Calculated properties

| crystal | symmetry | method | result |
|---|---|---|---|
| Al<sub>4</sub>Se<sub>3</sub>S<sub>2</sub> | #12 | MACE-MPA-0 (machine-learned potential) | unit-cell volume 357.8 Å³; number of atoms in the cell 18; volume per atom 19.88 Å³ |
| Mo3S6Br2 | Amm2 | r2SCAN+D4 | volume of the unit cell (Z = 2) 517.4 Å³; volume per atom 23.52 Å³ |
| Na2Br3 | R-3c | PBE | volume of the conventional unit cell (hexagonal axes, Z = 6) 934.8 Å³; volume per atom 31.16 Å³ |
| NiK<sub>2</sub>O<sub>2</sub> | #139 | PBEsol | conventional cell volume 193.9 Å³; number of formula units Z 2 |
| InPS<sub>2</sub>Se<sub>2</sub> | #5 | PBEsol | unit-cell volume (Z = 2) 307.3 Å³; volume per atom 25.61 Å³ |
| K4W3Mo3O20 | P21/m | r2SCAN+U+rVV10 | unit-cell volume 872.4 Å³; number of formula units Z 2; volume per atom 14.54 Å³ |
| CoIr<sub>2</sub>Nb | #123 | PBEsol | unit-cell volume (Z = 1) 54.83 Å³ |
| TaVN2 | P3m1 | PBEsol | unit cell volume 134.3 Å³; number of formula units Z 3 |
| Al<sub>4</sub>Ni<sub>3</sub>Co | #229 | r2SCAN | cell volume 187.7 Å³; number of atoms in the cell 16 |
| B1 ZrN | - | r2SCAN | conventional cell volume (8 atoms) 96.48 Å³ |
| Ir<sub>2</sub>Bi<sub>5</sub>O<sub>12</sub> | #12 | r2SCAN+rVV10 | unit cell volume (38 atoms) 544.5 Å³ |
| AlGaN<sub>2</sub> | #160 | SCAN+rVV10 | unit-cell volume (hexagonal axes) 260.4 Å³; number of atoms in the cell 24; volume per atom 10.85 Å³ |
| CdGa2 | I41/amd | r2SCAN | volume of the unit cell 242.5 Å³; number of formula units Z 4; volume per atom 20.21 Å³ |
| SrReF6 | Fm-3m | PBEsol | cell volume V (32 atoms) 656.7 Å³ |
| SbGaO<sub>3</sub> | #54 | MACE-MPA-0+D3(BJ) (machine-learned potential) | volume of the conventional unit cell (Z = 4) 272.2 Å³ |
| GaNb<sub>4</sub>SiN<sub>2</sub> | #187 | r2SCAN | volume of the conventional unit cell 111.6 Å³; number of atoms in the cell 8 |
| Ni<sub>3</sub>Co<sub>5</sub> | #65 | r2SCAN | unit cell volume 170.3 Å³; number of atoms in the cell 16 |
| GaIn<sub>3</sub>PSb<sub>2</sub>As | #25 | PET-OMAD-S (machine-learned potential) | volume of the unit cell 232.3 Å³; number of atoms in the cell 8 |
| Ti3MoIr | Cmcm | PET-OMat-S (machine-learned potential) | unit cell volume (Z = 4) 312.0 Å³ |
| SiCO<sub>4</sub> | #3 | SevenNet-0 (machine-learned potential) | volume of the unit cell 178.6 Å³; number of atoms in the cell 18 |
| Ni<sub>9</sub>PdCo<sub>2</sub> | #123 | PBEsol | volume of the unit cell 129.4 Å³; number of atoms in the cell 12; volume per atom 10.79 Å³ |
| YCdRbCl<sub>6</sub> | #149 | r2SCAN | cell volume 295.9 Å³; number of atoms in the cell 9 |
| Cs4Au7Sn2 | R-3m | PET-OMat-S (machine-learned potential) | volume of the conventional unit cell (hexagonal axes) 1290 Å³; number of atoms in the cell 39 |
| CuCs<sub>3</sub>O<sub>3</sub> | #2 | r2SCAN+U | volume of the unit cell (14 atoms) 318.6 Å³ |